DFT results

compound & symmetry & functional & remark & result \\
\hline
In2SbTe & P4/mmm, No. 123 & PBEsol & - & cell volume V (Z = 1) 112.8 Å³; volume per atom 28.20 Å³ \\
Bi3Ni4Hf4Sb & Fmm2, No. 42 & r²SCAN+D3(BJ) & - & cell volume V (Z = 4) 1026 Å³ \\
Ga4Hg3PdBa2 & P-4m2, No. 115 & HSE12s & - & cell volume V 246.6 Å³; number of atoms in the cell 10 \\
Tl2GeClBr3 & Immm & r2SCAN & - & cell volume V 463.4 Å³; number of formula units Z 2; volume per atom 33.10 Å³ \\
Cd4S2SeTe & P3m1, No. 156 & Stillinger-Weber (force field) & - & cell volume V 220.9 Å³; number of atoms in the cell 8 \\
CdScCsF6 & P312, No. 149 & LDA & - & cell volume V (9 atoms) 169.2 Å³ \\
ZnAu3La4 & Pmm2, No. 25 & PBEsol & - & cell volume V 212.0 Å³; number of atoms in the cell 8 \\
Ni6Fe3TbP5 & P63/mmc, No. 194 & PBE & - & cell volume V 380.1 Å³; number of formula units Z 2; volume per atom 12.67 Å³ \\
niobium(III) nitride & Fm-3m, No. 225 & r2SCAN & - & cell volume V 88.11 Å³; number of atoms in the cell 8 \\
VMg3O4 & P2/c, No. 13 & r²SCAN+U & - & cell volume V 152.0 Å³; number of formula units Z 2 \\
CuAgRhTa & F-43m, No. 216 & PBEsol & - & cell volume V 237.6 Å³; number of atoms in the cell 16; volume per atom 14.85 Å³ \\
ilmenite-type magnesium metastannate & - & r2SCAN & - & cell volume V (hexagonal axes, 30 atoms) 338.7 Å³ \\
YGe2 & P6/mmm & PBE & - & cell volume V 65.91 Å³; number of formula units Z 1 \\
Al3Cu2 & P-3m1, No. 164 & r2SCAN & - & cell volume V (Z = 1) 72.58 Å³ \\
GaZnNi3MnBaGeAs & P4/nmm, No. 129 & r2SCAN & - & cell volume V 312.1 Å³; number of formula units Z 2 \\
Lu4O4H3F & Pm, No. 6 & r2SCAN & - & cell volume V (12 atoms) 142.8 Å³ \\
In2Ag2GeO6 & C2/m, No. 12 & HSE06 & - & cell volume V 322.9 Å³; number of atoms in the cell 22 \\
TiCr5 & C2/m & HSE06 & - & cell volume V 141.9 Å³; number of atoms in the cell 12; volume per atom 11.82 Å³ \\
YCuSeS & Pnma & r2SCAN & - & cell volume V (Z = 4) 353.9 Å³ \\
SrNa2O2 & P-3m1, No. 164 & PBEsol & - & cell volume V (Z = 1) 74.84 Å³ \\
Hf4CN3 & C2/m, No. 12 & PBE & - & cell volume V 192.8 Å³; number of atoms in the cell 16 \\
Pb2RhHf6 & P-62m, No. 189 & r2SCAN & - & cell volume V 193.8 Å³; number of atoms in the cell 9; volume per atom 21.54 Å³ \\
PtHf2Se3Te3 & Cm, No. 8 & r²SCAN+D3(BJ) & - & cell volume V (18 atoms) 481.2 Å³ \\
Ir2UGe2 & I4/mmm, No. 139 & CHGNet 0.3.0 (machine-learned potential) & not the ground state & cell volume V 176.9 Å³; number of atoms in the cell 10 \\